First-principles data

compound; space group; system; experiment; functional; remark; result
magnesium iridium boride MgIr3B4; Cmcm; -; -; r²SCAN; -; "imaginary part of the interband dielectric function at 0.5 eV 25; imaginary part of the interband dielectric function at 0.75 eV 8.5; imaginary part of the interband dielectric function at 1 eV 8.7; imaginary part of the interband dielectric function at 1.25 eV 8.7; imaginary part of the interband dielectric function at 1.5 eV 9.9; imaginary part of the interband dielectric function at 2 eV 14"
Ag4Zn3Al intermetallic; I4/mmm; -; -; r²SCAN; -; "4d-projected local density of states at the Fermi level per eV per silver atom 0.039; 3d-projected local density of states at the Fermi level per eV per zinc atom 0.005; 3p-projected local density of states at the Fermi level per eV per aluminum atom 0.44"
barium ruthenium oxide Ba3RuO5; P4/ncc; -; -; r²SCAN; -; volume per atom 18 Å³ per atom
tungsten cobalt boride WCo10B3; Fm-3m; -; -; r²SCAN; -; net spin moment 0.8 Bohr magnetons per atom
TaCo2Te3; P21/m; -; -; HSE; -; largest on-site spin moment 1.887 μ_B
Y5Au2Sb; I4/mcm; -; -; r²SCAN; -; enthalpy of formation -0.9 eV/atom
C10H8Br2Fe; P21; -; -; r2SCAN+rVV10; -; "electron effective mass along an axis tilted 13 degrees from [10−1] 3.1 m_0; effective electron mass at 22° to the a* axis 11 m_0; effective mass of electrons along the crystallographic b axis 16 m_0"
diamond-cubic Ge; -; vacancy–C defect pair (V_Ge–C_Ge); -; r²SCAN; at or just beyond a band edge in HSE06; transition level (−4/−3) above E_v 0.62 eV
TmMgSn intermetallic; I4/mmm; -; -; r²SCAN; metallic, and in good metals electrons carry most of the heat; "B/G ratio 1.50; longitudinal wave velocity 4.16 km s⁻¹; S-wave velocity V_S 2.47 km s⁻¹; average sound speed v_avg 2.74 km s⁻¹; Debye characteristic temperature 280 K; amorphous limit of the lattice thermal conductivity 0.60 W m⁻¹ K⁻¹"
HgZn3S4; Pmn21; -; -; derived from AMSET without the carriers' screening of phonons (r2SCAN's bands fitted to HSE06's, with spin-orbit coupling), and from the phonons' Boltzmann equation (r2SCAN); -; p-type zT_max at 600 K with κ_lat extrapolated from 300 K 0.234
CaGeO3 perovskite; Pnma; -; CaGeO3 (triclinic, P-1): formation enthalpy -1285.3 kJ/mol (298 K); PBE+D3; -; enthalpy of formation -2.3 eV/atom
strontium titanium fluoride SrTiF6; R-3; -; -; r²SCAN; -; "convex hull distance ΔE_hull 13 meV per atom; E_coh 5.38 eV/atom; ρ_calc 3.05 g/cm^3"